Simulation summary

Q: What does r²SCAN give for AuMgAs (F-43m)?
A: The magnetic moment per formula unit is 0.00 μB.

Q: What does r2SCAN+rVV10 give for Pb6(Te2O6)(TeO3)2Br4 (C2/m)?
A: The magnetic moment per formula unit is 0.00 μB.

Task: estimate the r²SCAN result for L10 iron palladium.
Answer: magnetic moment per formula unit 3.49 μB

Task: estimate the r²SCAN result for V₂NbC (C2/m).
Answer: magnetic moment per formula unit 0.00 μB